Simulation summary

[r2SCAN] Sc2Co3Zn (space group R-3m, no. 166): interband ε2 (3 eV) = 15, interband ε2 (5 eV) = 7.3
[r2SCAN] Nb2Pd8As (space group Immm, no. 71): interband ε2 (3 eV) = 21, interband ε2 (5 eV) = 8.9
[r2SCAN] HfTiNb4 (space group P-1, no. 2): interband ε2 (0.5 eV) = 106, interband ε2 (0.75 eV) = 75, interband ε2 (1 eV) = 49, interband ε2 (1.25 eV) = 41, interband ε2 (1.5 eV) = 30, interband ε2 (2 eV) = 17
[r2SCAN] Ta12Cr (space group R-3m): interband ε2 (3 eV) = 18, interband ε2 (5 eV) = 11
[r2SCAN] ScMgCuAu (space group F-43m, no. 216): interband ε2 (3 eV) = 8.0, interband ε2 (5 eV) = 7.3
[r2SCAN] Y2Pd3Au2 (space group C2/m, no. 12): interband ε2 (3 eV) = 12, interband ε2 (5 eV) = 9.0
[r2SCAN] LiEuGe2 (space group Pnma, no. 62): interband ε2 (3 eV) = 13, interband ε2 (5 eV) = 8.9
[r2SCAN] BaPt2Cd4 (space group P4_2/mnm, no. 136): interband ε2 (0.5 eV) = 36, interband ε2 (0.75 eV) = 26, interband ε2 (1 eV) = 26, interband ε2 (1.25 eV) = 23, interband ε2 (1.5 eV) = 20, interband ε2 (2 eV) = 16
[r2SCAN] PuOs2 (space group Fd-3m): interband ε2 (0.5 eV) = 101, interband ε2 (0.75 eV) = 84, interband ε2 (1 eV) = 60, interband ε2 (1.25 eV) = 50, interband ε2 (1.5 eV) = 48, interband ε2 (2 eV) = 34
[r2SCAN] holmium dodecaboride (space group Fm-3m, no. 225): interband ε2 (0.5 eV) = 6.4, interband ε2 (0.75 eV) = 6.2, interband ε2 (1 eV) = 6.0, interband ε2 (1.25 eV) = 2.4, interband ε2 (1.5 eV) = 1.3, interband ε2 (2 eV) = 5.4
[r2SCAN] Ti6AlBi2 (space group P-62m): interband ε2 (3 eV) = 12, interband ε2 (5 eV) = 10
[r2SCAN] Sc3AuC (space group Imma): interband ε2 (0.5 eV) = 36, interband ε2 (0.75 eV) = 23, interband ε2 (1 eV) = 20, interband ε2 (1.25 eV) = 11, interband ε2 (1.5 eV) = 12, interband ε2 (2 eV) = 13
[r2SCAN] Ca3Ga4Ge2 (space group C2/m, no. 12): interband ε2 (0.5 eV) = 12, interband ε2 (0.75 eV) = 11, interband ε2 (1 eV) = 11, interband ε2 (1.25 eV) = 11, interband ε2 (1.5 eV) = 11, interband ε2 (2 eV) = 17
[r2SCAN+rVV10] Ba2SrPd (space group Immm): interband ε2 (3 eV) = 3.5, interband ε2 (5 eV) = 2.2
[r2SCAN] PdPtGa2 (space group P2_1, no. 4): interband ε2 (3 eV) = 16, interband ε2 (5 eV) = 7.1
[r2SCAN] YAu2Sb (space group R3m): interband ε2 (3 eV) = 14, interband ε2 (5 eV) = 6.8